Calculated properties

1. Cu3W3MoYO12 in R-3: HSE06 hybrid DFT unit-cell volume (hexagonal axes, Z = 3) 664.3 Å³, volume per atom 11.07 Å³
2. CeCmO4 in P2_1/m: r2SCAN meta-GGA unit-cell volume 151.1 Å³, number of atoms in the cell 12, volume per atom 12.59 Å³
3. InAl4P4As in I-4: rSCAN unit-cell volume 436.9 Å³, number of atoms in the cell 20
4. Ga3AlAs3P in Pm: DFT (PBEsol) unit-cell volume 176.5 Å³, number of atoms in the cell 8, volume per atom 22.06 Å³
5. ordered Ga0.875Al0.125N in P3m1: GFN1-xTB (tight binding) unit-cell volume (16 atoms) 206.1 Å³
6. Hf2V2Si3Ge in Pm: DFT (PBE) unit-cell volume (8 atoms) 125.4 Å³
7. β-NaFeO2-type ZnGeN2: SevenNet-0 (machine-learned potential) unit-cell volume (Z = 4) 187.9 Å³, volume per atom 11.74 Å³
8. BGaP2 in P-4m2: DFT (PBEsol) unit-cell volume (4 atoms) 61.88 Å³
9. NiPb15S32 in C2: HSE06 hybrid DFT unit-cell volume 2290 Å³, number of atoms in the cell 96
10. Mn12Lu2P7 in Pm: DFT (PBE) unit-cell volume 264.4 Å³, number of atoms in the cell 21, volume per atom 12.59 Å³
11. ordered Hf0.25Zr0.75H2 in I4/mmm: OFR2 unit-cell volume (24 atoms) 212.6 Å³
12. AlNiAg in R3m: SevenNet-l3i5 (machine-learned potential) unit-cell volume (hexagonal axes) 137.8 Å³, number of atoms in the cell 9
13. GaBaN in C2/m: r2SCAN meta-GGA unit-cell volume 282.6 Å³, number of atoms in the cell 12, volume per atom 23.55 Å³
14. RbScSe2O6 in P6_3mc: BEEF-vdW unit-cell volume 361.4 Å³, number of formula units Z 2
15. NiZnSb2 in P-3m1: SevenNet-0 (machine-learned potential) unit-cell volume 80.17 Å³, number of formula units Z 1
16. Zn3IrTi4 in P4/mmm: PET-OMat-S (machine-learned potential) unit-cell volume 123.2 Å³, number of atoms in the cell 8